First-principles data

Q: What does r2SCAN give for monoclinic KNa2NbSbO2(PO4)3 [#9]?
A: The unit cell volume is 1108 Å³, the number of formula units Z is 4 and the volume per atom is 12.59 Å³.

Task: estimate the r2SCAN result for rhombohedral ZnTiCO [#160].
Answer: volume of the unit cell (hexagonal axes) 148.8 Å³ and number of atoms in the cell 12

Task: estimate the HSE06 result for trigonal La2STeH2 [#164].
Answer: conventional cell volume 121.2 Å³ and number of atoms in the cell 6

Q: What does SevenNet-l3i5 (machine-learned potential) give for Ba4Mg4AsP3O2 [Amm2]?
A: The unit-cell volume is 659.1 Å³ and the number of formula units Z is 2.

Task: estimate the r2SCAN result for monoclinic gallium niobium oxide (GaNbO2) [#6].
Answer: unit cell volume (Z = 20) 1180 Å³ and volume per atom 14.75 Å³

Task: estimate the PET-OMat-S (machine-learned potential) result for cubic Yb-Ni-Sn compound YbNi2Sn [#221].
Answer: unit cell volume 269.4 Å³, number of formula units Z 4 and volume per atom 16.84 Å³

Q: What does PBE+D3(BJ) give for rhombohedral SbAlSe2Te [#160]?
A: The unit cell volume (hexagonal axes, 15 atoms) is 379.9 Å³ and the volume per atom is 25.33 Å³.

Q: What does LDA give for rhombohedral Sn3Ge4S3Se4 [#160]?
A: The volume of the unit cell (hexagonal axes, 42 atoms) is 924.0 Å³.

Q: What does PBEsol give for Mo3Co4Ni5 [P4/mmm]?
A: The cell volume (Z = 1) is 136.6 Å³.

Task: estimate the HSE06 result for tetragonal molybdenum rhodium silicide (MoRh2Si) [#123].
Answer: unit cell volume 53.35 Å³ and number of atoms in the cell 4

Task: estimate the LDA result for cubic V-W compound VW [#227].
Answer: unit-cell volume 225.1 Å³, number of formula units Z 8 and volume per atom 14.07 Å³

Task: estimate the MACE-MPA-0 (machine-learned potential) result for orthorhombic gold indium germanide (Au6InGe) [#65].
Answer: unit cell volume 304.9 Å³ and number of formula units Z 2

Q: What does r2SCAN+rVV10 give for tetragonal lithium thallium antimonide (LiTlSb2) [#123]?
A: The volume of the unit cell (4 atoms) is 100.9 Å³.

Task: estimate the r2SCAN+U result for MnSiO3 clinopyroxene.
Answer: unit cell volume (40 atoms) 460.4 Å³

Task: estimate the MACE-MPA-0 (machine-learned potential) result for triclinic yttrium copper molybdenum oxide (YCuMo2O8) [#2].
Answer: volume of the unit cell 160.4 Å³ and number of formula units Z 1

Task: estimate the r2SCANh result for hexagonal rubidium potassium vanadium hydride (RbKV2H6) [#187].
Answer: unit cell volume 154.0 Å³ and number of atoms in the cell 10